Computed values

Sn₂Ga₂Ba₃ (Immm) | r2SCAN meta-GGA | absorption of a small sphere in water (400 to 700 nm): 14 μm²/μm³ | absorption of a small sphere in water (700 to 1350 nm): 4.4 μm²/μm³
Cr₄InAuS₈ (F-43m) | r2SCAN meta-GGA (remark: may be too low, without LO-TO splitting) | highest phonon frequency: 390 cm-1
ZnRu₁₀Nb₅B₄ (P4/m) | r2SCAN meta-GGA | permittivity at 633 nm (ε1): 20 | permittivity at 633 nm (ε2): 30
Sc2InS (R3m) | r2SCAN meta-GGA | phonon energy below which half of the resistivity at 77 K lies: 7.2 meV
non-crystalline Nb₂O₅-La₂O₃-TiO₂-SiO₂ (molar ratio 50:13.9:19.7:16.4) | r2SCAN+rVV10 (remark: a learned potential made the glass) | harmonic heat capacity (100 K): 0.200 J/(g K) | harmonic heat capacity (150 K): 0.299 J/(g K) | harmonic heat capacity (200 K): 0.375 J/(g K) | harmonic heat capacity (250 K): 0.432 J/(g K) | harmonic heat capacity (300 K): 0.476 J/(g K) | harmonic heat capacity (400 K): 0.533 J/(g K)
Mg2GeS4 (Pnma), N on S's site, site 4c at 0.41 0.25 0.28, in the growth that favours it most | r2SCAN with HSE06 band edges | formation energy with Fermi level in mid gap: 2.31 eV
Sc₂CaSe₄ (P2/m) | HSE06 + spin-orbit coupling | undoped carriers of each sign (900 K): 8.9e+15 per cm³
AgMnBaAs₂ (I-4m2) | r2SCAN meta-GGA | electrons per atom (filled shells, Ba 5p): 6.0 | band centre from the Fermi level (filled shells, Ba 5p): -13.79 eV | electrons per atom (filled shells, Mn 3d): 5.5 | band centre from the Fermi level (filled shells, Mn 3d): -3.27 eV | electrons per atom (filled shells, Ag 4d): 9.8 | band centre from the Fermi level (filled shells, Ag 4d): -4.97 eV
Al₁₆Pd₇Ti₆ (Fm-3m), (331) face | r2SCAN+rVV10 | surface energy: 1.93 J/m2
CsRbGa2As2O7 (Imm2) | r2SCAN meta-GGA | electrons per atom (filled shells, Ga 4p): 0.8 | band centre from the valence band top (filled shells, Ga 4p): -3.85 eV | electrons per atom (filled shells, As 4s): 1.3 | band centre from the valence band top (filled shells, As 4s): -6.89 eV | electrons per atom (filled shells, As 4p): 1.8 | band centre from the valence band top (filled shells, As 4p): -3.54 eV
AuAgLu₂Sr₂S₆ (Amm2) | DFT (PBEsol) | mean electronic relative permittivity: 7.189 | long-wavelength refractive index (mean over directions): 2.681
BiAg₃S₃ (R3c) | r2SCAN meta-GGA | volume: 22.8 Å³/atom
Pd₆Mg₂H (Fm-3m) | r2SCAN meta-GGA | wavelength (dip in reflectance): 610 nm | reflectance (dip in reflectance): 50 %
TiPbF₅ (C2/c) | r2SCAN+U | distance to the next valence band of its spin: 2.75 eV
Al₄SiO₈ (C2/m), native aluminum interstitial, in the growth that favours it most | r2SCAN with HSE06 band edges (remark: further charges may be stable) | formation energy with Fermi level at valence band top (charge +3): -6.94 eV | formation energy with Fermi level at valence band top (charge +2): -2.61 eV
Y3Al2Si2 (Immm) | r2SCAN meta-GGA | log moment slope with log volume: -2.50 | hydrostatic bulk modulus: 80.9 GPa
HfZr5Si4 (P4/m), (211) surface | r2SCAN meta-GGA (remark: on (211), O next to Zr, H to Si and Zr) | barrier to splitting adsorbed H2O in r2SCAN: 0.13 eV | energy of H2O's fragments side by side in r2SCAN: -2.77 eV | transition-state energy for splitting H2O in r2SCAN: -1.167 eV
Al₃Ti₄Sc₂N₃ (C2/c) | r2SCAN meta-GGA | resistivity times mean free path along worst axis: 49.8 ×10⁻¹⁶ Ω m²
AgNiY₂ (Amm2), +2.25% shear strain between [001] and [100] | r2SCAN meta-GGA (remark: without LO-TO splitting) | highest zone-center phonon frequency: 185 cm-1
CeLi₂S₃ (C2/c) | r2SCAN meta-GGA | elastic constant (C44): 26.2 GPa | elastic constant (C55): 20.1 GPa | elastic constant (C66): 24.1 GPa | elastic constant (C15): 3.6 GPa | elastic constant (C25): -0.3 GPa | elastic constant (C35): 0.7 GPa
Pd₆NbSb (P4/mmm) | r2SCAN meta-GGA | wavelength (dip in reflectance): 440 nm | reflectance (dip in reflectance): 55 %
TiC₂N₆H₁₂F₆ (C2/m) | r2SCAN+rVV10 | electrons per atom (filled shells, Ti 3d): 1.7 | band centre from the valence band top (filled shells, Ti 3d): -4.69 eV | electrons per atom (filled shells, C 2p): 1.8 | band centre from the valence band top (filled shells, C 2p): -6.14 eV | electrons per atom (filled shells, N 2p): 4.2 | band centre from the valence band top (filled shells, N 2p): -4.89 eV
C₁₂H₂₁CuN₂Si (P-1) | r2SCAN+rVV10 | volume: 8.8 Å³/atom
Sc₄YS₆ (Cmcm) | r2SCAN meta-GGA | interband ε2 (3 eV): 1.3 | interband ε2 (5 eV): 7.8
sodium lutetium sulfide (NaLuS₂) (R-3m), CB electrons | r2SCAN + spin-orbit coupling | Seebeck coefficient at 300 K (doping 1e+18 per cm³): -535 μV/K | Seebeck coefficient at 300 K (doping 1e+19 per cm³): -338 μV/K | Seebeck coefficient at 300 K (doping 1e+20 per cm³): -156 μV/K | Seebeck coefficient at 300 K (doping 1e+21 per cm³): -43 μV/K
Na5Nd4Ge4O16F (I-4) | r2SCAN meta-GGA (remark: 4f levels left out) | gap slope with pressure: 55.4 meV/GPa | calculated gap slope with log volume: -5.12 eV | calculated least direct gap slope with log volume: -5.12 eV | hydrostatic bulk modulus: 92.4 GPa
Pd₂ZrSrSb₂ (P-3m1) | r2SCAN meta-GGA | unscreened plasma energy of free electrons: 2.36 eV | least unscreened plasma energy over polarisations: 1.17 eV | lowest plasmon: 13.65 eV | sunlight absorbed by an opaque piece: 58 % | daylight through a 10 nm film: 31 % | width of hyperbolic range: 0.00 eV
thallium vanadium sulfide (Tl₃VS₄) (I-43m) | r2SCAN+rVV10 and r2SCAN | strongest Raman line: 169 cm-1 | strongest Raman line percent of area: 82 | strongest Raman line efficiency: 18000 ×10⁻⁹ per cm per sr | total Raman efficiency: 22000 ×10⁻⁹ per cm per sr | mean electronic permittivity: 7.44
Pt₇Ni₄Co (P-1) | r2SCAN meta-GGA | states at the Fermi level per eV per atom of its element (Co 3d): 0.88 | states at the Fermi level per eV per atom of its element (Ni 3d): 1.20 | states at the Fermi level per eV per atom of its element (Pt 5d): 0.63
Fe5Ni (Cmmm) | r2SCAN meta-GGA | interband ε2 (3 eV): 14 | interband ε2 (5 eV): 5.6
Sn₂InPt₂RuY₃ (Amm2) | r2SCAN meta-GGA | electrons per atom (filled shells, Y 4d): 2.0 | band centre from the Fermi level (filled shells, Y 4d): -2.61 eV | electrons per atom (filled shells, Ru 4d): 7.6 | band centre from the Fermi level (filled shells, Ru 4d): -1.78 eV | electrons per atom (filled shells, Pt 5d): 9.0 | band centre from the Fermi level (filled shells, Pt 5d): -3.43 eV
Cd₄Se₃S (Pmn2₁), sulfur-on-cadmium antisite, site 2a at 0 0.83 0.48 | r2SCAN+rVV10 with HSE06 band edges (remark: further charges may be stable) | unpaired electrons (charge +2): 0.00 | unpaired electrons (charge +1): 1 | unpaired electrons (charge 0): 0.00 | unpaired electrons (charge -2): 0.00